First-principles data

r2SCAN run on Ag₄In₅Ga₂ in P1̄ finished: nearest neighbours (Ag–Ga) = 2.72 Å, nearest neighbours (Ag–In) = 2.96 Å, nearest neighbours (In–In) = 2.97 Å
r2SCAN run on Y2RhIr3Si4 in P-4m2 finished: nearest neighbours (Ir–Si) = 2.36 Å, nearest neighbours (Rh–Si) = 2.41 Å, nearest neighbours (Y–Ir) = 3.12 Å
r2SCAN run on CaInGe in P6̄2m finished: nearest neighbours (In–Ge) = 2.84 Å, nearest neighbours (Ca–Ge) = 3.02 Å
r2SCAN run on rock-salt HgSe in Fm-3m finished: nearest neighbours (Hg–Se) = 2.87 Å
r2SCAN run on CaY2ScS4 in P2/m finished: nearest neighbours (Sc–S) = 2.68 Å, nearest neighbours (Y–S) = 2.73 Å, nearest neighbours (Ca–S) = 2.74 Å
r2SCAN+rVV10 run on C10H12I8N2Te in C2/c finished: nearest neighbours (H–N) = 1.02 Å, nearest neighbours (C–H) = 1.08 Å, nearest neighbours (H–I) = 2.84 Å, nearest neighbours (I–I) = 2.84 Å, nearest neighbours (Te–I) = 2.87 Å
r2SCAN run on MgFeRhPt in F4̄3m finished: nearest neighbours (Fe–Rh) = 2.65 Å, nearest neighbours (Mg–Pt) = 2.65 Å, nearest neighbours (Mg–Rh) = 2.65 Å
r2SCAN+rVV10 run on GaSiPS in P3m1 finished: nearest neighbours (Si–P) = 2.28 Å, nearest neighbours (Ga–S) = 2.32 Å
r2SCAN run on La₂Au₄Zn₃Al in P4̄m2 finished: nearest neighbours (Au–Zn) = 2.52 Å, nearest neighbours (Au–Al) = 2.60 Å, nearest neighbours (La–Au) = 3.40 Å
r2SCAN run on Li₁₁TiP₅ in Cm finished: nearest neighbours (Ti–P) = 2.33 Å, nearest neighbours (Li–P) = 2.43 Å, nearest neighbours (Li–Li) = 2.49 Å
r2SCAN+U run on MnSO₄ in Pmn2₁ finished: nearest neighbours (S–O) = 1.46 Å, nearest neighbours (Mn–O) = 2.14 Å
r2SCAN+rVV10 run on Cs₂TaNiS₄ in Fddd finished: nearest neighbours (Ni–S) = 2.28 Å, nearest neighbours (Ta–S) = 2.29 Å, nearest neighbours (Cs–S) = 3.56 Å
r2SCAN run on FePt₆In in P4/mmm finished: nearest neighbours (Fe–Pt) = 2.73 Å, nearest neighbours (Pt–Pt) = 2.73 Å, nearest neighbours (Pt–In) = 2.79 Å
r2SCAN run on Rb₂Ga₃ in I4/mmm finished: nearest neighbours (Ga–Ga) = 2.55 Å, nearest neighbours (Rb–Rb) = 3.41 Å, nearest neighbours (Rb–Ga) = 3.59 Å
r2SCAN run on Pb₄La₃BiO₁₄ in C2 finished: nearest neighbours (Pb–O) = 2.13 Å, nearest neighbours (Bi–O) = 2.32 Å, nearest neighbours (La–O) = 2.38 Å
r2SCAN run on Zr₆AuBi in Pm3̄ finished: nearest neighbours (Zr–Zr) = 2.71 Å, nearest neighbours (Zr–Au) = 3.11 Å, nearest neighbours (Zr–Bi) = 3.15 Å
r2SCAN run on Ba₃MgZn₂ in P4/mmm finished: nearest neighbours (Ba–Zn) = 3.51 Å, nearest neighbours (Ba–Mg) = 3.78 Å
r2SCAN run on NaSc(BH4)4 in Cmcm finished: nearest neighbours (B–H) = 1.20 Å, nearest neighbours (Sc–H) = 2.15 Å, nearest neighbours (Na–H) = 2.27 Å
r2SCAN run on anti-ThCr2Si2-type Ce₂BiO₂ finished: nearest neighbours (Ce–O) = 2.34 Å, nearest neighbours (Ce–Bi) = 3.58 Å
r2SCAN+U run on AgCoO₃ in P1̄ finished: nearest neighbours (Co–O) = 1.87 Å, nearest neighbours (Ag–O) = 2.00 Å
r2SCAN run on Tl₂Cu₂S₃ in Pnma finished: nearest neighbours (Cu–S) = 2.26 Å, nearest neighbours (Tl–S) = 2.59 Å
r2SCAN+U run on CrBO3 in R-3c finished: nearest neighbours (B–O) = 1.38 Å, nearest neighbours (Cr–O) = 2.00 Å
r2SCAN run on TiMnB₃ in Cmcm finished: nearest neighbours (B–B) = 1.74 Å, nearest neighbours (Mn–B) = 2.18 Å, nearest neighbours (Ti–B) = 2.34 Å
r2SCAN run on Sr₂Rh₃Ga in R3̄m finished: nearest neighbours (Rh–Ga) = 2.63 Å, nearest neighbours (Sr–Rh) = 3.03 Å